Formula & Space group & Method & Result \\
\hline
Y3Mg3Ag2Al & P-62m, no. 189 & r²SCAN & optical absorption per unit volume of a small spherical particle in water between 400 and 700 nm 22 μm²/μm³; optical absorption per unit volume of a small spherical particle in water between 700 and 1350 nm 5.4 μm²/μm³ \\
Sr3P2 (tristrontium diphosphide) & P-3m1, no. 164 & r2SCAN+rVV10 & mh* (ab plane) 1.8 m_e; hole effective mass along the c axis 0.24 m_e \\